Calculated properties

formula & symmetry & functional & result \\
\hline
Bi6S2Te7 & C2/m & MACE-MPA-0+D3(BJ) (machine-learned potential) & unit cell volume (30 atoms) 964.6 Å³ \\
PtAg6Au5 intermetallic & Immm, no. 71 & DFT-r2SCAN & cell volume V 410.6 Å³; number of atoms in the cell 24 \\
K2NaIrH6 & Fm-3m & PET-MAD-S 1.6 (machine-learned potential) & cell volume 521.9 Å³; number of atoms in the cell 40 \\
MoSi2-type AlAu2 & - & r2SCAN+rVV10 & cell volume (6 atoms) 97.14 Å³; volume per atom 16.19 Å³ \\
europium ruthenium iridium arsenide Eu2Ru3IrAs4 & C222, no. 21 & DFT-r2SCAN & cell volume V 384.6 Å³; number of formula units Z 2 \\
ZrPt2Ga intermetallic & P42/mmc, no. 131 & DFT-r2SCAN & cell volume (16 atoms) 266.8 Å³ \\
In6C3N2 & R-3m, no. 166 & MACE-MPA-0 (machine-learned potential) & conventional cell volume (hexagonal axes) 562.6 Å³; number of formula units Z 3 \\
lanthanum tin oxide La2SnO5 & Pnma, no. 62 & DFT-r2SCAN & cell volume (32 atoms) 495.0 Å³ \\
TiIr2Al & I4/mmm & DFT-PBEsol & unit cell volume 112.6 Å³; number of formula units Z 2 \\
ordered Hf0.5Ti0.5RuO4 & Cmm2, no. 35 & DFT-r2SCAN & conventional cell volume (24 atoms) 262.9 Å³; volume per atom 10.95 Å³ \\
copper mercury scandium selenide CuHg2ScSe4 & I-4, no. 82 & DFT-r2SCAN & unit cell volume 427.1 Å³; number of formula units Z 2 \\
scandium cobalt carbide Sc3CoC4 & Immm, no. 71 & DFT (LDA) & volume of the unit cell (16 atoms) 168.2 Å³ \\
In4Hf2WO12 & P1 & DFT-r2SCAN & unit cell volume (Z = 1) 230.9 Å³; volume per atom 12.15 Å³ \\
MgRh2Sn intermetallic & Fm-3m, no. 225 & DFT-r2SCAN & volume of the conventional unit cell (Z = 4) 248.2 Å³ \\
SrLi2GeO4 & P3121, no. 152 & DFT-r2SCAN & volume of the conventional unit cell (Z = 3) 286.6 Å³ \\
potassium technetium oxide KTcO3 & Cmmm, no. 65 & DFT-r2SCAN & unit cell volume (Z = 4) 252.2 Å³; volume per atom 12.61 Å³ \\
CdZn2C3N6 & C2/m, no. 12 & PET-OMat-S (machine-learned potential) & conventional cell volume (24 atoms) 285.0 Å³ \\
PdTeSe & P3m1, no. 156 & OFR2 & unit cell volume 65.24 Å³; number of formula units Z 1 \\
HfRh2Zn intermetallic & P4/mmm, no. 123 & DFT-PBEsol & conventional cell volume (Z = 1) 59.13 Å³ \\
rubidium lithium tin chloride RbLiSnCl6 & P312, no. 149 & SevenNet-0 (machine-learned potential) & unit cell volume 280.4 Å³; number of formula units Z 1 \\
Ga4B3O9F3 & P2, no. 3 & DFT-r2SCAN & cell volume (19 atoms) 170.2 Å³ \\
KNb7O9 & P4/mmm & DFT-r2SCAN & volume of the conventional unit cell 217.3 Å³; number of formula units Z 1 \\
In4O & P-3m1 & DFT-r2SCAN & conventional cell volume (Z = 2) 222.7 Å³ \\
Zn2CdS2Se & R3m, no. 160 & DFT-PBEsol & cell volume V (hexagonal axes, 18 atoms) 395.4 Å³ \\
Pr2Ni2Ag intermetallic & Cmmm, no. 65 & DFT-r2SCAN & conventional cell volume (10 atoms) 213.7 Å³; volume per atom 21.37 Å³ \\
Ba3Hf2O7 & I4/mmm & r2SCAN+rVV10 & unit-cell volume 376.3 Å³; number of atoms in the cell 24 \\
barium plutonium hafnium oxide Ba2PuHfO6 & R-3, no. 148 & DFT-r2SCAN & unit cell volume (hexagonal axes) 469.2 Å³; number of formula units Z 3 \\
Pt2CdZn intermetallic & P4/mmm, no. 123 & DFT-r2SCAN & volume of the conventional unit cell 62.64 Å³; number of formula units Z 1 \\
alpha-Ta2C & P-3m1 & r2SCAN+SOC & cell volume (Z = 1) 41.36 Å³; volume per atom 13.79 Å³ \\
AuAg3 & Pmm2 & AM05 & unit-cell volume 67.81 Å³; number of atoms in the cell 4 \\
Nb4TaAlMo2 intermetallic & P4/mmm, no. 123 & PET-OMat-S (machine-learned potential) & cell volume (8 atoms) 139.0 Å³ \\
Mn2TiAl intermetallic & Fm-3m, no. 225 & DFT-r2SCAN & volume of the conventional unit cell (Z = 4) 214.4 Å³ \\